Computed values

| Crystal | Case | Functional | ZPL position for hole capture by a center of charge 0 [eV] | Lattice relaxation energy for hole capture by the 0 charge state [eV] | Luminescence peak if a centre of charge 0 captures a hole radiatively [eV] | Emission linewidth at 300 K for hole capture by the 0 charge state [eV] |
|---|---|---|---|---|---|---|
| hexagonal perovskite BaNiO3 | H interstitial | r2SCAN with HSE06 band edges | 2.41 | 1.44 | 0.98 | 0.70 |